- MnCoPd2 (Pmmm): DFT (PBE) volume of the unit cell (Z = 1) 56.42 Å³
- orthorhombic ordered W0.25Mo0.75 (Pmma): DFT (PBEsol) volume of the unit cell 123.3 Å³, number of atoms in the cell 8
- orthorhombic Ir3Ru (Imm2): HSEsol+SOC volume of the unit cell 108.7 Å³, number of formula units Z 2
- monoclinic Cu4Zr2Se3S3 (Cm): SG4 volume of the unit cell 462.0 Å³, number of formula units Z 2
- rhombohedral Cs2Rb2HgSb2 (R-3m): r2SCAN meta-GGA volume of the unit cell (hexagonal axes, Z = 3) 1112 Å³
- tetragonal PtZn (P4/nmm): DFT (PBEsol) volume of the unit cell 57.35 Å³, number of formula units Z 2, volume per atom 14.34 Å³
- orthorhombic SrLaRh (Cmcm): HSE06 hybrid DFT volume of the unit cell 396.0 Å³, number of atoms in the cell 12
- tetragonal KCd2InSe4 (I-42m): DFT (PBEsol) volume of the unit cell 491.1 Å³, number of atoms in the cell 16
- hexagonal Sc2Al (P63/mmc): DFT (PBEsol) volume of the unit cell 124.2 Å³, number of atoms in the cell 6
- trigonal Rb2Fe4O7 (P-31m): r²SCAN+U volume of the unit cell (Z = 1) 166.9 Å³
- orthorhombic CoNiAu2Sn8 (Fmmm): r2SCAN meta-GGA volume of the unit cell 1076 Å³, number of atoms in the cell 48
- orthorhombic Li12Bi4SO11 (Amm2): MACE-MPA-0 (machine-learned potential) volume of the unit cell 738.4 Å³, number of atoms in the cell 56
- ScOI (Pmmn): rVV10 volume of the unit cell 140.1 Å³, number of formula units Z 2, volume per atom 23.35 Å³
- cubic Ba2MgSeO6 (Fm-3m): HSE06 hybrid DFT volume of the unit cell 501.2 Å³, number of atoms in the cell 40, volume per atom 12.53 Å³
- hexagonal Ag5In (P-62m): HSE06 hybrid DFT volume of the unit cell (6 atoms) 109.9 Å³
- rhombohedral In2Ga2P3As (R3m): r2SCAN meta-GGA volume of the unit cell (hexagonal axes) 566.3 Å³, number of formula units Z 3